{"formula": "D022 vanadium trialuminide", "sg": "I4/mmm", "case": "(110)-plane biaxial strain: +1%", "xc": "AM05", "calculated band gap [eV]": 0.00}
{"formula": "ordered Cs0.6Na0.4I", "sg": "Immm", "xc": "G0W0 from r²SCAN (with r²SCAN's spin-orbit coupling added)", "calculated least direct gap by G0W0 with spin-orbit coupling [eV]": 5.83, "calculated excess of the least direct gap over the band gap by G0W0 with spin-orbit coupling [eV]": 0.00}